Calculated properties

* CeAg2In (Fm-3m), neutral In vacancy: r2SCAN meta-GGA net moment change per monovacancy (ΔM$_{vac}$) 0.13 μB
* monoclinic ZrLu$_{2}$O$_{5}$ (C2/c, no. 15), neutral Lu monovacancy: r2SCAN meta-GGA net moment change per monovacancy (ΔM$_{vac}$) 1 μB
* cubic TaAu$_{3}$Te$_{4}$ (P-43m, no. 215), neutral Au monovacancy: r²SCAN+rVV10 net moment change per monovacancy (ΔM$_{vac}$) 0.00 μB